Within DFT (r2SCAN), SrMg4Au (#51) is found to have a unit cell volume (Z = 2) of 306.6 Å³.
ordered CuTe0.2S0.8 (#166) was studied in r2SCAN+rVV10, where its unit cell volume (hexagonal axes) equals 1072 Å³ and its number of atoms in the cell equals 60.
Within DFT (r2SCAN), Na3SbSeS3 (#160) is found to have a unit cell volume (hexagonal axes) of 576.7 Å³ and a number of atoms in the cell of 24.
Within r2SCAN+D3(BJ), CdSnAsSb (#160) is found to have a unit cell volume (hexagonal axes, Z = 3) of 373.0 Å³.
Within DFT (PBEsol), MnFeCo2 (#123) is found to have a unit cell volume of 44.44 Å³, a number of atoms in the cell of 4 and a volume per atom of 11.11 Å³.
Within r2SCAN+U+rVV10, vanadium(II) oxide (VO) (#59) is found to have a unit cell volume (Z = 2) of 39.64 Å³ and a volume per atom of 9.910 Å³.
Within DFT (r2SCAN), BaIrGa4 (Pmma) is found to have a unit cell volume (12 atoms) of 254.9 Å³ and a volume per atom of 21.24 Å³.
AsSe2 (#12) was studied in HSE06+D3, where its unit cell volume equals 310.0 Å³, its number of formula units Z equals 4 and its volume per atom equals 25.83 Å³.
Ba2Zn2PBiO (#8) was studied in DFT (PBEsol), where its unit cell volume (14 atoms) equals 332.7 Å³.
Within DFT (PBE), Sr2GaNbO6 (#225) is found to have a unit cell volume (40 atoms) of 512.9 Å³.
Al4GeSe2 (#166) was studied in DFT (r2SCAN), where its unit cell volume (hexagonal axes) equals 514.7 Å³ and its number of formula units Z equals 3.
Within DFT (r2SCAN), RaHfO3 (Pm-3m) is found to have a unit cell volume (Z = 1) of 75.05 Å³.
Within DFT (r2SCAN), bismuth thioiodide (BiSI) (#87) is found to have a unit cell volume of 1108 Å³ and a number of formula units Z of 8.
Within MS-PBEl, NaSrInF6 (P312) is found to have a unit cell volume of 151.1 Å³ and a number of formula units Z of 1.
LiMgCl2Br (P21/m) was studied in hybrid DFT (HSE06), where its unit cell volume equals 229.8 Å³ and its number of atoms in the cell equals 10.
FeB-type YPt was studied in rVV10, where its unit cell volume equals 182.6 Å³ and its number of formula units Z equals 4.